1. SrCuFeO3 (P2/m): GGA-PBE (remark: another spin order may be lower) total spin moment 3.0 μB per formula unit
2. Ni3Pd (P63/mmc): r²SCAN net moment per formula unit 2.57 μB
3. vanadium monoxide (VO) (P63/mmc): HSEsol total magnetic moment per formula unit 0.00 μB
4. Cs2CuH4 (I4/mmm): GGA-PBEsol (remark: another spin order may be lower) magnetic moment 0.59 μB per formula unit
5. Sc3ZrTc8 (P3m1): r²SCAN net moment per formula unit 0.00 μB
6. Co2U5O12 (P-1): r²SCAN+U (remark: the magnetic order is undecided) net moment m per formula unit 0.00 Bohr magnetons
7. Cu2AgIn3 (P31m): r²SCAN total magnetic moment 0.00 μB per formula unit
8. MnNbO4 (I-4m2): TPSS magnetic moment 3.94 μB/formula unit
9. Gd2Fe15Co2 (R-3m): PBE+U (remark: another spin order may be lower) total magnetic moment 24.15 μB per formula unit
10. VClF2 (Cc): r²SCAN+U total spin moment 2.0 μB/formula unit
11. Zr8C3N4 (C2/m): r²SCAN magnetic moment 0.00 μB per formula unit
12. FeIrCo12 (R-3): GGA-PBEsol (remark: doubtful; another spin order may be lower) net moment per formula unit 22.11 μB